First-principles data

## nickel selenide in No. 164
PET-OMat-S (machine-learned potential) results
remark: doubtful: it includes the strain energy of another functional's geometry
formation energy from the elements: -0.3 eV/atom
observed: NiSe (phase not stated): formation enthalpy = -74.893 kJ/mol